| Crystal | Space group | Functional | Remark | ΔH_mix relative to TaPO5 (P4/nmm) and TaAsO5 (P4/nmm) [meV atom⁻¹] |
|---|---|---|---|---|
| Ta2AsPO10 | P-4m2 | SevenNet-0 (machine-learned potential) | doubtful: the cell and its end members may not have kept one structure | 14.51 |